Simulation summary

derived from HSE06 and from the Bethe-Salpeter equation (on r2SCAN's bands) gives triclinic CsAsS<sub>2</sub>O<sub>8</sub> [#1] a photon energy of the lowest singlet exciton, which lies its binding energy below the least direct gap in HSE06 of 4.30 eV.